Crystal & Space group & Method & Bulk modulus B [GPa] & lab value \\
\hline
Ti₆Al₂N & I4/mmm & r²SCAN & 141 & - \\
Ba7Br2Cl12 & P-6 & r²SCAN+rVV10 & 34.8 & - \\
CrW₃O₁₂ & P1 & r²SCAN & 36.6 & - \\
HfVAl₆ & P4/mmm & r²SCAN & 121 & - \\
SnSi(PO₄)₂ & C2/m & r²SCAN & 82.2 & - \\
Ta₂NbSe₄S₂ & P3m1 & r²SCAN+rVV10 & 34.2 & - \\
Bi₂Sn₃Te₂S₄ & R-3m & r²SCAN+rVV10 & 37.7 & - \\
Zr₁₀NiSnSb₄ & I422 & r²SCAN & 117 & - \\
PdSn(BO3)2 & P-1 & r²SCAN & 121 & - \\
La₂As₄O₉ & P-1 & r²SCAN & 23.9 & - \\
chalcopyrite CuAlS2 & I-42d & r²SCAN & 88.3 & bulk modulus = 94 GPa (chalcopyrite) \\
Ba₄TiIr₃O₁₂ & R-3m & r²SCAN & 140 & - \\
Ni₂Cu₇ & P-31m & r²SCAN & 176 & - \\
hexagonal perovskite Ba₅Nb₄O₁₅ & - & r²SCAN & 121 & - \\
MnOF2 & P21/c & r²SCAN+U & 33.1 & - \\